First-principles data

AlS (aluminum sulfide) in C2/m
functional: r2SCAN+rVV10 shifted to the HSE06 gap
refractive index for 589 nm light polarised at an angle of 26° to the a-axis: 2.43
refractive index at 589 nm for light polarized along b: 2.60
refractive index at 589 nm at 43° to the c axis: 2.75

In2Sn2Te5 (indium tin telluride) in C2/m
functional: r2SCAN+rVV10 shifted to the HSE06 gap
refractive index at 589 nm at 11° to the c axis: 3.36
refractive index at 589 nm for light polarized along b: 3.78
refractive index for 589 nm light polarised at an angle of 45° to the a-axis: 3.80

Cs2MnAuSe4 (cesium manganese gold selenide) in Amm2
functional: r2SCAN+rVV10 shifted to the HSE06 gap
refractive index along the a axis at 589 nm: 3.34
refractive index at 589 nm for light polarized along b: 1.81
RI at 589 nm (along c): 2.50

La2Ta2O7F2 in C2/m
functional: r2SCAN shifted to the HSE06 gap
refractive index (589 nm, nearly ⊥ ab plane): 1.96
refractive index for 589 nm light polarised at an angle of 6° to the a-axis: 2.01
refractive index at 589 nm for light polarized along b: 2.03

Li2Pb3USe6 in C2/m
functional: r2SCAN+rVV10 shifted to the HSE06 gap
refractive index at 589 nm for light polarized along b: 3.04

PtCr2O8 (platinum chromium oxide) in C2/m
functional: r2SCAN+rVV10 shifted to the HSE06 gap
RI at 589 nm (along c): 2.64
refractive index along the a axis at 589 nm: 2.78
refractive index at 589 nm for light polarized along b: 2.89

LiY2NbO6 (lithium yttrium niobium oxide) in P2_1/c
functional: r2SCAN shifted to the HSE06 gap
refractive index at 589 nm at 6° to the c axis: 2.06
refractive index at 589 nm for light polarized along b: 2.11
RI at 589 nm (almost normal to the bc plane): 2.12

C9H21CuIN3 in P-1
functional: r2SCAN+rVV10 shifted to the HSE06 gap
refractive index at 589 nm at 14° to the c axis: 1.69
refractive index for 589 nm light polarised at an angle of 21° to the a-axis: 1.70
RI at 589 nm (vibration direction 43° from b): 1.78